Computed values

When CaBi2S4 (No. 166) is calculated with r²SCAN+rVV10, the ΔEf is -1.0 eV per atom. When Co2PdFe9 (No. 123) is calculated with PBEsol, the ΔEf is 0.0 eV per atom. We ran r2SCAN on SrAg2Au4 (No. 139) and found that its ΔEf is -0.4 eV per atom. We ran r2SCAN on Cs2LaCu3F12 (R-3m) and found that its ΔEf is -2.7 eV per atom. We ran OFR2 on L21 Pd2ZrSn and found that its ΔEf is -0.7 eV per atom. We ran BEEF-vdW on Nb5Pt3 (No. 65) and found that its ΔEf is -0.4 eV per atom. When Pb2SO (Pmma) is calculated with r2SCAN, the ΔEf is -0.7 eV per atom. We ran PBEsol on GdY3Sc4O12 (No. 6) and found that its ΔEf is -3.6 eV per atom. When Ta4ZnC2P (No. 187) is calculated with HSE06, the ΔEf is -0.7 eV per atom. We ran PBEsol on NaBaSrO6At (No. 216) and found that its ΔEf is -1.8 eV per atom. When KGe3As3 (Pnma) is calculated with r²SCANh, the ΔEf is -0.3 eV per atom. When Cu4InP10 (R3m) is calculated with r2SCAN, the ΔEf is -0.2 eV per atom.